Computed values

- LiBa3SbO6 (R-3c, no. 167): r2SCAN vibrational entropy (50 K) 30 J/(mol K), vibrational entropy (100 K) 94 J/(mol K), vibrational entropy (200 K) 207 J/(mol K), vibrational entropy (298 K) 293 J/(mol K), vibrational entropy (600 K) 468 J/(mol K), vibrational entropy (1000 K) 604 J/(mol K)
- ScCu3Zn9 (C2/m, no. 12): r2SCAN energy above hull 0.0 meV/atom, cohesive energy 2.43 eV/atom, states at Fermi level 0.39 per eV per atom, unenhanced Sommerfeld coefficient 12.0 mJ/(mol K²), density 7.52 g/cm³
- Hf6ZrIn (Amm2, no. 38): r2SCAN energy above hull 44 meV/atom, cohesive energy 5.85 eV/atom, states at Fermi level 0.81 per eV per atom, unenhanced Sommerfeld coefficient 15.28 mJ/(mol K²), density 11.93 g/cm³, formation energy with spin-orbit coupling -0.070 eV/atom
- NiRh4ZnIn2 (P4/mmm): r2SCAN energy above hull 40 meV/atom, cohesive energy 4.43 eV/atom, states at Fermi level 0.40 per eV per atom, unenhanced Sommerfeld coefficient 7.60 mJ/(mol K²), density 10.79 g/cm³
- CoNiPd3 (P2_1/m, no. 11): r2SCAN energy above hull 34 meV/atom, cohesive energy 4.33 eV/atom, states at Fermi level 0.91 per eV per atom, unenhanced Sommerfeld coefficient 10.75 mJ/(mol K²), density 10.8 g/cm³
- BaLa3Se4 (Cmmm): r2SCAN+rVV10 energy above hull 38 meV/atom, cohesive energy 5.48 eV/atom, states at Fermi level 0.48 per eV per atom, unenhanced Sommerfeld coefficient 9.04 mJ/(mol K²), density 6.09 g/cm³
- Ca2BiMnO6 (Cmc2_1, no. 36): r2SCAN+U isochoric heat capacity (50 K) 38 J/(mol K), isochoric heat capacity (100 K) 93 J/(mol K), isochoric heat capacity (200 K) 163 J/(mol K), isochoric heat capacity (298 K) 197 J/(mol K), isochoric heat capacity (600 K) 233 J/(mol K), isochoric heat capacity (1000 K) 243 J/(mol K)
- NiCu6 (C2/m): PBEsol+DMFT electronic heat capacity coefficient γ 8.386 mJ/(mol K²)